1. Mg2HgO3 [No. 12]: hybrid DFT (HSE06) unit-cell volume (Z = 2) 141.7 Å³
2. Be2Sn2PAs3 [No. 5]: N12 unit-cell volume 334.8 Å³, number of formula units Z 2
3. Sr2TiMnO6 [No. 123]: DFT (LDA) (remark: not the ground state) unit-cell volume (Z = 1) 110.1 Å³, volume per atom 11.01 Å³
4. cubic Ba2BiTaO6 [Fm-3m]: PET-OMat-S (machine-learned potential) unit-cell volume 655.4 Å³, number of formula units Z 4
5. Sc2Se [No. 139]: DFT (r2SCAN) unit-cell volume 232.7 Å³, number of atoms in the cell 12, volume per atom 19.39 Å³
6. CsTlTiO3 [P21/m]: HSEsol unit-cell volume (Z = 2) 235.3 Å³
7. Bi4P3Cl3 [Cm]: DFT (PBE) unit-cell volume 581.2 Å³, number of formula units Z 2, volume per atom 29.06 Å³
8. ordered Hg0.6Zn0.4Se [No. 160]: PET-MAD-S 1.6 (machine-learned potential) unit-cell volume (hexagonal axes, 30 atoms) 804.9 Å³
9. HfZrRuN3 [P-3m1]: MACE-MPA-0 (machine-learned potential) unit-cell volume 137.0 Å³, number of formula units Z 2
10. Pb2OsBr6 [No. 225]: r2SCAN+rVV10 unit-cell volume 975.6 Å³, number of formula units Z 4
11. SrZn2PbTeSe3 [Pm]: vdW-DF3-opt1 unit-cell volume (Z = 1) 224.9 Å³
12. AuNiF6 [No. 143]: DFT (PBEsol) unit-cell volume 311.0 Å³, number of atoms in the cell 24
13. Ni5Li4Ga [No. 83]: DFT (PBE) unit-cell volume 113.9 Å³, number of atoms in the cell 10
14. Co [Fm-3m]: DFT (PBEsol) unit-cell volume 42.00 Å³, number of atoms in the cell 4
15. MnAl2Pb [No. 194]: DFT (PBEsol) unit-cell volume (Z = 2) 136.6 Å³
16. Cr3NiO6 [R3]: CHGNet 0.3.0 (machine-learned potential) (remark: not the ground state) unit-cell volume (hexagonal axes, 30 atoms) 302.9 Å³, volume per atom 10.10 Å³
17. CdAl2GeN4 [No. 121]: DFT (PBEsol) unit-cell volume (Z = 2) 186.9 Å³
18. Ni4FePt3 [No. 139]: PET-OMat-S (machine-learned potential) unit-cell volume (16 atoms) 206.6 Å³
19. Rh3Al5 [No. 99]: r2SCAN+SOC unit-cell volume 117.2 Å³, number of atoms in the cell 8
20. SnBiAs2 [No. 160]: DFT (LDA) unit-cell volume (hexagonal axes, Z = 3) 302.1 Å³
21. hcp Os: PBEsol, at 300 K with vibrations, on the crystal relaxed again in that unit-cell volume 27.92 Å³, number of atoms in the cell 2
22. ZrNi2Si2 [I4/mmm]: HSE12 unit-cell volume (10 atoms) 134.3 Å³, volume per atom 13.43 Å³
23. CsRbGeF6 [No. 216]: hybrid DFT (HSE06) unit-cell volume 713.9 Å³, number of formula units Z 4
24. Ga3B4P7 [No. 119]: hybrid DFT (HSE06) unit-cell volume 420.0 Å³, number of atoms in the cell 28, volume per atom 15.00 Å³
25. Sc2Ru3Co3C2 [No. 115]: DFT (r2SCAN) unit-cell volume (Z = 1) 121.4 Å³
26. bct Sn [No. 139]: DFT (PBE) unit-cell volume (2 atoms) 55.68 Å³
27. Ru3Ge7 [No. 229]: DFT (r2SCAN) unit-cell volume (40 atoms) 653.6 Å³, volume per atom 16.34 Å³
28. InGaN2 [No. 160]: DFT (PBEsol) unit-cell volume (hexagonal axes) 321.6 Å³, number of formula units Z 6
29. omeiite (OsAs2) [Pnnm]: DFT (r2SCAN) unit-cell volume 102.3 Å³, number of atoms in the cell 6
30. antiperovskite Sr3NSb: DFT (PBEsol) unit-cell volume 135.0 Å³, number of formula units Z 1
31. La3ScCo4Ge2Si2 [No. 107]: r2SCAN+rVV10 unit-cell volume (Z = 2) 460.0 Å³
32. ordered Ga0.875Al0.125Te0.125Se0.875 [No. 156]: HSE06+D3 unit-cell volume (16 atoms) 413.4 Å³, volume per atom 25.84 Å³